{"formula": "ScWOs", "sg": "No. 63", "xc": "r2SCAN+rVV10, harmonic", "ω_upper/ω_lower of the lowest phonon gap (r2SCAN, 1 if none)": 1, "vibrational zero-point energy at the r²SCAN level [meV/atom]": 30.4, "r2SCAN vibrational entropy at 298 K [J/(mol K)]": 99.9}
{"formula": "TiNi4H", "sg": "No. 65", "xc": "r2SCAN, harmonic", "ω_upper/ω_lower of the lowest phonon gap (r2SCAN, 1 if none)": 1.58, "vibrational zero-point energy at the r²SCAN level [meV/atom]": 54.7, "r2SCAN vibrational entropy at 298 K [J/(mol K)]": 138.6, "r2SCAN harmonic volumetric specific heat at 298 K [MJ/(m³·K)]": 3.55}
{"formula": "Mn6FeZnN2", "sg": "No. 123", "xc": "r2SCAN, harmonic", "ω_upper/ω_lower of the lowest phonon gap (r2SCAN, 1 if none)": 1.26, "vibrational zero-point energy at the r²SCAN level [meV/atom]": 49.7, "r2SCAN vibrational entropy at 298 K [J/(mol K)]": 253}
{"formula": "La4As3S", "sg": "No. 65", "case": "element: S", "xc": "r2SCAN, harmonic", "ω_upper/ω_lower of the lowest phonon gap (r2SCAN, 1 if none)": 1.07, "vibrational zero-point energy at the r²SCAN level [meV/atom]": 24.6, "r2SCAN vibrational entropy at 298 K [J/(mol K)]": 304.8, "mean vibration frequency of sulfur atoms with the r²SCAN meta-GGA [cm⁻¹]": 193, "mean force constant of S (r2SCAN) [N/m]": 71, "r2SCAN rms vibrational amplitude of S per Cartesian direction at 0 K [angstrom]": 0.0535}